We ran rVV10 on molybdenum tungsten sulfide (MoW3S8) (P-6m2) and found that its volume of the unit cell is 240.8 Å³, its number of formula units Z is 1 and its volume per atom is 20.07 Å³.
When calcium palladium nitride (Ca2PdN2) (I4/mmm) is calculated with DFT (LDA), the volume of the unit cell is 149.2 Å³ and the number of formula units Z is 2.
We ran SCAN+rVV10 on Tl2AsF5 (I4mm) and found that its volume of the unit cell is 292.4 Å³ and its number of formula units Z is 2.
When KLa2NbO6 (C2/m) is calculated with DFT-r2SCAN, the volume of the unit cell is 631.6 Å³, the number of formula units Z is 4 and the volume per atom is 15.79 Å³.
We ran r²SCAN+rVV10 on yttrium bismuth telluride (Y5Bi4Te) (I4/m) and found that its volume of the unit cell is 614.4 Å³ and its number of formula units Z is 2.
When intermetallic FePt2Au (R-3m) is calculated with DFT-r2SCAN, the volume of the unit cell (hexagonal axes) is 183.2 Å³ and the number of formula units Z is 3.
When intermetallic MnCo3 (P63/mmc) is calculated with DFT-r2SCAN, the volume of the unit cell is 92.24 Å³ and the number of atoms in the cell is 8.
We ran PET-OMAD-S (machine-learned potential) on SnSi4C5 (R3m) and found that its volume of the unit cell (hexagonal axes) is 342.1 Å³ and its number of formula units Z is 3.
We ran MACE-MPA-0+D3(BJ) (machine-learned potential) on AlGa3TeSeS2 (P1) and found that its volume of the unit cell is 194.8 Å³ and its number of formula units Z is 1.
We ran PET-MAD-S 1.6 (machine-learned potential) on BaAg2TiF8 (P2/m) and found that its volume of the unit cell (Z = 1) is 189.8 Å³.
When HfOS (P213) is calculated with r²SCAN+rVV10, the volume of the unit cell is 181.7 Å³ and the number of atoms in the cell is 12.
We ran PBE+D3(BJ) on zinc-blende InP (F-43m) and found that its volume of the unit cell (Z = 4) is 206.3 Å³ and its volume per atom is 25.79 Å³.